KSr4(BO3)3 in Ama2, #40 by r²SCAN → total (electronic + ionic) dielectric constant 10.2
BaAl2S4 in Cccm, #66 by r2SCAN and r2SCAN+rVV10 → total (electronic + ionic) dielectric constant 7.4
chalcopyrite BeSnAs2 in I-42d by HSEsol → total (electronic + ionic) dielectric constant 12.5
Mg2Zr5O12 in P-1, #2 by r²SCAN → total (electronic + ionic) dielectric constant 24.2
Li3Ba2SrP3 in R32, #155 by PBEsol (remark: doubtful) → total (electronic + ionic) dielectric constant 24.8
orthorhombic-I ZrO2 in Pbca, #61 by r²SCAN → total (electronic + ionic) dielectric constant 24.4 [experimental value: ZrO2 (phase not stated): static permittivity 25]
rock-salt AgBr in Fm-3m, #225 by r²SCAN → total (electronic + ionic) dielectric constant 12.2 [experimental value: static permittivity 13.1 (face centered cubic)]
MgTe2O5 in Pbcn, #60 by B3LYP → total (electronic + ionic) dielectric constant 14.0 [experimental value: static permittivity 10.5 (ceramic, at 5.3 GHz)]